Formula & Symmetry & Case & Method & Remark & Result \\
\hline
rhombohedral ScRhF$_{6}$ & R$\bar{3}$ & electron transport & PBEsol on HSE06 bands & The power factor isn't converged with the carriers' mesh of wavevectors; At their thermal speed the carriers would travel less than 0.5 nm between collisions, so transport in bands, which the calculation assumes, doesn't hold & drift mobility along the a axis at 300 K 5.1 cm²/Vs; 300 K charge-carrier drift mobility parallel to the c-axis 5.9 cm²/Vs \\
β-InSe & P6$_{3}$/mmc & electron transport & PBEsol on HSE06 bands & - & μ$_{drift}$ (300 K) 1100 cm²/Vs; 300 K thermoelectric weighted mobility (μ$_{W}$) 49 cm²/Vs; diffusion constant at 300 K 28 cm²/s; τ$_{m}$(300 K) 83 fs; relative contribution of the acoustic branches to electrical resistivity (nearest 5%) 5; conductivity mass (300 K) 0.14 m0 \\